DFT results

Crystal	Symmetry	Theory	Result
Li4MnN5	P-3	DFT (PBE)	calculated band gap 0.6 eV
Hf2MoTiN4	I4/mmm	DFT (PBEsol)	volume 11 Å³ per atom